DFT results

TiNi4Rh (#191) / r2SCAN+SOC / magnetocrystalline anisotropy energy per unit volume 0.13 MJ/m³ / magnetocrystalline anisotropy energy 0.014 meV per magnetic atom / magnetic polarization J (spin only) 0.25 T
Ti2Co2Pt (#127) / r2SCAN+SOC / magnetocrystalline anisotropy energy per unit volume 2.30 MJ/m³ / magnetocrystalline anisotropy energy 0.48 meV per magnetic atom
YMnCoC2 (#119) / r2SCAN+SOC / magnetocrystalline anisotropy energy per unit volume 0.063 MJ/m³ / magnetocrystalline anisotropy energy 0.023 meV per magnetic atom
Y2Ru3Si (#166) / r2SCAN+SOC / magnetocrystalline anisotropy energy per unit volume 2.61 MJ/m³ / magnetocrystalline anisotropy energy 0.56 meV per magnetic atom
Ba2MnSbO6 (#139) / r2SCAN+SOC / magnetocrystalline anisotropy energy per unit volume 0.76 MJ/m³ / magnetocrystalline anisotropy energy 0.64 meV per magnetic atom / magnetocrystalline anisotropy field μ₀H_A 5.5 T / dimensionless magnetic hardness (κ) 2.82 / theoretical (BH)_max 24 kJ/m³ / magnetic polarization J (spin only) 0.35 T
CoPd6Au (P4/mmm) / r2SCAN+SOC / magnetocrystalline anisotropy energy per unit volume 1.13 MJ/m³ / magnetocrystalline anisotropy energy 0.84 meV per magnetic atom / magnetocrystalline anisotropy field μ₀H_A 7.4 T / dimensionless magnetic hardness (κ) 3.11 / theoretical (BH)_max 29 kJ/m³ / magnetic polarization J (spin only) 0.38 T
V2RhPt9 (#123) / r2SCAN+SOC / magnetocrystalline anisotropy energy per unit volume -0.85 MJ/m³ / magnetocrystalline anisotropy energy -0.47 meV per magnetic atom / magnetic polarization J (spin only) 0.11 T
Mn2AlC (#160) / r2SCAN+SOC / magnetocrystalline anisotropy energy per unit volume -0.85 MJ/m³ / magnetocrystalline anisotropy energy -0.12 meV per magnetic atom
Li2CrV(PO4)2(OH)2 (#2) / r2SCAN+SOC / magnetocrystalline anisotropy energy per unit volume 0.033 MJ/m³ / magnetocrystalline anisotropy energy 0.018 meV per magnetic atom / magnetic polarization J (spin only) 0.34 T
Y3MgFe8 (R3m) / r2SCAN+SOC / magnetocrystalline anisotropy energy per unit volume -0.059 MJ/m³ / magnetocrystalline anisotropy energy -0.0089 meV per magnetic atom / magnetic polarization J (spin only) 0.99 T
NaMgCrF6 (P-31c) / r2SCAN+SOC / magnetocrystalline anisotropy energy per unit volume 0.059 MJ/m³ / magnetocrystalline anisotropy energy 0.041 meV per magnetic atom / magnetic polarization J (spin only) 0.31 T
K2Mn3V2O8(OH)2 (#12) / r2SCAN+SOC / magnetocrystalline anisotropy energy per unit volume 0.041 MJ/m³ / magnetocrystalline anisotropy energy 0.020 meV per magnetic atom
Fe2Pd8Ge (#12) / r2SCAN+SOC / magnetocrystalline anisotropy energy per unit volume 0.47 MJ/m³ / magnetocrystalline anisotropy energy 0.24 meV per magnetic atom / magnetocrystalline anisotropy field μ₀H_A 2.0 T / dimensionless magnetic hardness (κ) 1.28 / theoretical (BH)_max 72 kJ/m³ / magnetic polarization J (spin only) 0.60 T
TiVSb (#59) / r2SCAN+SOC / magnetocrystalline anisotropy energy per unit volume 0.23 MJ/m³ / magnetocrystalline anisotropy energy 0.079 meV per magnetic atom
SrTcCl6 (#148) / r2SCAN+SOC / magnetocrystalline anisotropy energy per unit volume -0.086 MJ/m³ / magnetocrystalline anisotropy energy -0.11 meV per magnetic atom
Fe3Rh2 (#166) / r2SCAN+SOC / magnetocrystalline anisotropy energy per unit volume 0.51 MJ/m³ / magnetocrystalline anisotropy energy 0.069 meV per magnetic atom / magnetocrystalline anisotropy field μ₀H_A 0.63 T / dimensionless magnetic hardness (κ) 0.40 / theoretical (BH)_max 695 kJ/m³ / magnetic polarization J (spin only) 2.01 T [experiment: Fe0.6Rh0.4 (alloy): saturation moment per atom = 2.26 μB (0 K)]
Zr3TaFe8 (#160) / r2SCAN+SOC / magnetocrystalline anisotropy energy per unit volume 1.39 MJ/m³ / magnetocrystalline anisotropy energy 0.19 meV per magnetic atom / magnetocrystalline anisotropy field μ₀H_A 3.6 T / dimensionless magnetic hardness (κ) 1.36 / theoretical (BH)_max 189 kJ/m³ / magnetic polarization J (spin only) 0.97 T
V7Ni6 (#166) / r2SCAN+SOC / magnetocrystalline anisotropy energy per unit volume 0.25 MJ/m³ / magnetocrystalline anisotropy energy 0.061 meV per magnetic atom
VMo3Se8 (P-6m2) / r2SCAN+SOC / magnetocrystalline anisotropy energy per unit volume -0.25 MJ/m³ / magnetocrystalline anisotropy energy -0.39 meV per magnetic atom
Sr2GaRuO6 (#225) / r2SCAN+SOC / magnetocrystalline anisotropy energy per unit volume 0.31 MJ/m³ / magnetocrystalline anisotropy energy 0.23 meV per magnetic atom